DFT results

orthorhombic AlInN2 (space group Pna21, No. 33) by PET-OMAD-S (machine-learned potential) → unit cell volume 203.8 Å³, number of formula units Z 4, volume per atom 12.73 Å³
UO2(HSO4)2 (space group P21/c) by r2SCAN meta-GGA → cell volume (Z = 4) 816.6 Å³